a-Zr<sub>50</sub>W<sub>10</sub>N<sub>40</sub> was studied in r²SCAN (remark: a learned potential made the glass; some cells are partly ordered; this method failed its lab check), where its total thermal conductivity at 100 K equals 1.20 W/(m·K), its total thermal conductivity at 150 K equals 1.70 W/(m·K), its total thermal conductivity at 200 K equals 2.16 W/(m·K), its total thermal conductivity at 250 K equals 2.60 W/(m·K), its total thermal conductivity at 400 K equals 3.92 W/(m·K) and its total thermal conductivity at 500 K equals 4.82 W/(m·K).

Gd<sub>3</sub>BiO<sub>3</sub>(100) (C2/m) covered by YSi<sub>2</sub>(001) (I4<sub>1</sub>/amd) was studied in r2SCAN+rVV10 with HSE06 band edges (remark: this method failed a lab check: a barrier's change between two metals on one substrate; 4f levels left out), where its Schottky barrier height for electrons equals 0.88 eV and its Schottky barrier height for holes equals -0.26 eV.

Ba<sub>3</sub>Ru<sub>2</sub>IrO<sub>9</sub> (R-3m, rhombohedral) was studied in r²SCAN, where its magnitude of the spin contribution to the ruthenium magnetic moment in the presence of SOC equals 1.06 Bohr magnetons.

YRhSi (Pnma, orthorhombic) was studied in r²SCAN, where its rms vibrational amplitude of Y in the a direction at 298 K equals 0.073 Å, its RMS atomic displacement (Y, b axis, 298 K) equals 0.078 Å, its 298 K rms displacement ⟨u_c²⟩^(1/2) of yttrium atoms equals 0.075 Å, its rms vibrational amplitude of Rh in the a direction at 298 K equals 0.073 Å, its RMS atomic displacement (Rh, b axis, 298 K) equals 0.070 Å and its 298 K rms displacement ⟨u_c²⟩^(1/2) of rhodium atoms equals 0.078 Å.

Within rMS-RPBEl, Ag<sub>4</sub>AlSnSb<sub>2</sub> (P-4m2, tetragonal) is found to have a calculated bandgap energy of 0.00 eV.

Within vdW-DF3-opt2, Ta<sub>2</sub>Ti<sub>3</sub>C<sub>2</sub>N<sub>3</sub> (P3m1, trigonal) is found to have an average DOS within approximately ±0.2 eV of the Fermi level of 0.810 states/eV per atom.

CoNi<sub>3</sub> (R-3m, rhombohedral) was studied in GGA-PBEsol, where its calculated bandgap energy equals 0.00 eV.

Within perturbation theory (r2SCAN), rucklidgeite (PbBi<sub>2</sub>Te<sub>4</sub>) (temperature: 600, bands: hse06, carriers: holes, doping: 19) is found to have a high-frequency dielectric constant ε<sub>∞</sub> used in the AMSET calculation of 24.6.

Y<sub>3</sub>NiSn<sub>5</sub> (P31m, trigonal) was studied in DFT-LDA, where its average DOS within approximately ±0.4 eV of the Fermi level equals 0.618 states/eV per atom.

Sn3Si6C (Imm2) was studied in r²SCAN, where its formation enthalpy equals 0.37 eV per atom.

A randomly mixed alloy of Ca<sub>2</sub>Ge<sub>0.25</sub>Si<sub>0.75</sub>O<sub>4</sub> (Pnma, orthorhombic) was studied in r²SCAN, where its volume per atom equals 13.9 Å³ per atom.

reidite (ZrSiO<sub>4</sub>) (I4<sub>1</sub>/a, tetragonal) ((001) biaxial strain, ε = +0.8%) was studied in GGA-PBEsol, where its calculated smallest direct gap equals 4.258 eV.